Task: estimate the DFT-r2SCAN result for CdHgMn2S4 (P3m1) (remark: not the ground state).
Answer: unit-cell volume (8 atoms) 191.6 Å³ and volume per atom 23.95 Å³

Task: estimate the DFT-r2SCAN result for Li2URh2 (I4/mmm).
Answer: unit-cell volume (10 atoms) 165.5 Å³ and volume per atom 16.55 Å³

Task: estimate the DFT-r2SCAN result for Ru3Au5 (P3m1).
Answer: unit-cell volume 128.4 Å³ and number of atoms in the cell 8

Task: estimate the DFT-PBEsol result for Cd2Zn2Se3Te (Pm).
Answer: unit-cell volume 211.6 Å³ and number of formula units Z 1

Task: estimate the DFT-r2SCAN result for Na3LaBi2 (P-3m1).
Answer: unit-cell volume 178.9 Å³ and number of atoms in the cell 6

Task: estimate the DFT-PBEsol result for Ta5VC6 (C2/m).
Answer: unit-cell volume 255.4 Å³ and number of formula units Z 2

Q: What does DFT-HSE06 give for Sr4Ta2O9 (P-3m1)?
A: The unit-cell volume (15 atoms) is 228.9 Å³.

Task: estimate the DFT-PBE result for GeHf3O8 (Cmmm).
Answer: unit-cell volume (24 atoms) 287.0 Å³

Task: estimate the r2SCAN+U result for MnO (P-43m).
Answer: unit-cell volume 133.4 Å³ and number of formula units Z 4

Task: estimate the DFT-r2SCAN result for SrZnSSe (R3m).
Answer: unit-cell volume (hexagonal axes, Z = 3) 275.3 Å³

Q: What does DFT-PBEsol give for MgZnPI (Pmm2)?
A: The unit-cell volume (4 atoms) is 109.1 Å³ and the volume per atom is 27.27 Å³.

Task: estimate the r2SCAN+rVV10 result for TlEr3Te2 (Immm).
Answer: unit-cell volume 338.0 Å³ and number of atoms in the cell 12

Task: estimate the PET-OMAD-S (machine-learned potential) result for BaCa4Te5 (C2/m).
Answer: unit-cell volume 664.4 Å³, number of formula units Z 2 and volume per atom 33.22 Å³

Task: estimate the DFT-r2SCAN result for Mg3Rh3Bi (R-3m).
Answer: unit-cell volume (hexagonal axes) 371.5 Å³ and number of formula units Z 3

Task: estimate the DFT-PBEsol result for rocksalt InP (Fm-3m).
Answer: unit-cell volume 162.0 Å³ and number of formula units Z 4

Task: estimate the DFT-r2SCAN result for ScZrGe4 (Amm2).
Answer: unit-cell volume (12 atoms) 219.7 Å³ and volume per atom 18.31 Å³

Task: estimate the DFT (LDA) result for Pd5Hg (C2/m).
Answer: unit-cell volume 357.6 Å³ and number of atoms in the cell 24

Q: What does r2SCAN+rVV10 give for KGaTe2 (I4/mcm)?
A: The unit-cell volume is 503.8 Å³ and the number of formula units Z is 4.

Task: estimate the DFT-r2SCAN result for Nb7Si2N10 (P63/mmc).
Answer: unit-cell volume (Z = 2) 411.2 Å³ and volume per atom 10.82 Å³

Q: What does GFN1-xTB (tight binding) give for TaSi5C6 (P3m1)?
A: The unit-cell volume is 140.5 Å³ and the number of atoms in the cell is 12.

Q: What does PBE0 give for SrPb2As2 (P-3m1)?
A: The unit-cell volume (5 atoms) is 155.3 Å³.

Q: What does r2SCAN+D3(BJ) give for wurtzite CdTe (P63mc)?
A: The unit-cell volume (Z = 2) is 137.4 Å³.

Task: estimate the DFT-r2SCAN result for Zr5NiSb9 (P4/n).
Answer: unit-cell volume (30 atoms) 692.7 Å³

Task: estimate the DFT-PBEsol result for YRu2RhB2 (Cmmm).
Answer: unit-cell volume (Z = 2) 154.1 Å³

Q: What does DFT-HSE06 give for UNi2P2O10 (P-1)?
A: The unit-cell volume (15 atoms) is 188.0 Å³.

Task: estimate the DFT-PBEsol result for LiLaCdP2 (Pmmm).
Answer: unit-cell volume 95.80 Å³ and number of formula units Z 1

Task: estimate the r2SCAN+SOC result for Ta4Ga2C (Pbam).
Answer: unit-cell volume (14 atoms) 219.8 Å³

Task: estimate the SevenNet-l3i5 (machine-learned potential) result for cubic PbHfO3 (Pm-3m).
Answer: unit-cell volume 71.77 Å³ and number of atoms in the cell 5

Task: estimate the SCAN result for K2O6IBr (R3m).
Answer: unit-cell volume (hexagonal axes) 508.9 Å³ and number of formula units Z 3

Q: What does r2SCAN+U give for NiWSiO6 (P-1)?
A: The unit-cell volume is 414.4 Å³, the number of atoms in the cell is 36 and the volume per atom is 11.51 Å³.

Q: What does r2SCAN+D3(BJ) give for ZrSe3 (Cmcm)?
A: The unit-cell volume (16 atoms) is 389.4 Å³ and the volume per atom is 24.34 Å³.

Q: What does DFT-PBEsol give for LaPtBiO (P4/nmm)?
A: The unit-cell volume is 163.8 Å³ and the number of atoms in the cell is 8.